First-principles data

* Sn4Te2SeS (space group P2/m): r2SCAN+rVV10 (remark: metallic, and in good metals electrons carry most of the heat) K/G 1.64, compressional wave velocity 3.91 km s⁻¹, shear wave velocity 2.27 km s⁻¹, mean sound velocity v_m 2.52 km s⁻¹, T_D 246 K, κ_min 0.50 W m⁻¹ K⁻¹
* BaNb2As2 (space group I4/mmm): DFT (r2SCAN) (remark: metallic, and in good metals electrons carry most of the heat) K/G 2.07, compressional wave velocity 4.45 km s⁻¹, shear wave velocity 2.41 km s⁻¹, mean sound velocity v_m 2.69 km s⁻¹, T_D 279 K, κ_min 0.63 W m⁻¹ K⁻¹
* ScMgRh5P2 (space group P4/mmm): DFT (r2SCAN) (remark: metallic, and in good metals electrons carry most of the heat) K/G 2.15, compressional wave velocity 6.00 km s⁻¹, shear wave velocity 3.22 km s⁻¹, mean sound velocity v_m 3.59 km s⁻¹, T_D 437 K, κ_min 1.2 W m⁻¹ K⁻¹
* SrAg8Al4 (space group I4/mmm): DFT (r2SCAN) (remark: metallic, and in good metals electrons carry most of the heat) K/G 2.82, compressional wave velocity 4.18 km s⁻¹, shear wave velocity 2.05 km s⁻¹, mean sound velocity v_m 2.31 km s⁻¹, T_D 261 K, κ_min 0.67 W m⁻¹ K⁻¹
* Sr8SnBi5 (space group I-4): r2SCAN+rVV10 (remark: metallic, and in good metals electrons carry most of the heat) K/G 1.69, compressional wave velocity 3.06 km s⁻¹, shear wave velocity 1.76 km s⁻¹, mean sound velocity v_m 1.95 km s⁻¹, T_D 175 K, κ_min 0.33 W m⁻¹ K⁻¹
* IrSb2 (space group Pnnm): DFT (r2SCAN) (remark: metallic, and in good metals electrons carry most of the heat) K/G 2.11, compressional wave velocity 4.41 km s⁻¹, shear wave velocity 2.38 km s⁻¹, mean sound velocity v_m 2.65 km s⁻¹, T_D 279 K, κ_min 0.64 W m⁻¹ K⁻¹
* antipolar orthorhombic zirconium dioxide: DFT (r2SCAN) K/G 2.20, compressional wave velocity 7.62 km s⁻¹, shear wave velocity 4.06 km s⁻¹, mean sound velocity v_m 4.53 km s⁻¹, T_D 592 K, κ_min 1.7 W m⁻¹ K⁻¹ [experiment: ZrO2 (phase not stated): longitudinal speed of sound = 7020 m/s (ceramic, sample density 5.70 g/cm3), transverse speed of sound = 3660 m/s (ceramic, sample density 5.70 g/cm3)]
* ZrRh6Al5 (space group Cmmm): DFT (r2SCAN) (remark: metallic, and in good metals electrons carry most of the heat) K/G 2.66, compressional wave velocity 6.08 km s⁻¹, shear wave velocity 3.04 km s⁻¹, mean sound velocity v_m 3.41 km s⁻¹, T_D 422 K, κ_min 1.2 W m⁻¹ K⁻¹